Computed values

According to r²SCAN, LaYAu intermetallic in Amm2 has a reflectivity for light of wavelength 450 nm of 51 %, a reflectivity for light of wavelength 550 nm of 57 %, a reflectivity for light of wavelength 633 nm of 59 % and a reflectivity for light of wavelength 650 nm of 59 %.